Simulation summary

Sc3InS6 in No. 5, temperature: 600; Boltzmann equation in r²SCAN; mean lattice thermal conductivity at 600 K by the Boltzmann equation in r2SCAN 1.20 W/(m K); lattice thermal conductivity in its worst direction at 600 K by the Boltzmann equation in r2SCAN 0.99 W/(m K); ratio of the best direction's lattice thermal conductivity to the worst's at 600 K by the Boltzmann equation in r2SCAN 1.45; mean width of the phonons, as a share of their frequency, at 600 K by the Boltzmann equation in r2SCAN 5.13 %; share of the lattice thermal conductivity that is tunnelling between modes at 600 K by the Boltzmann equation in r2SCAN 34.55 %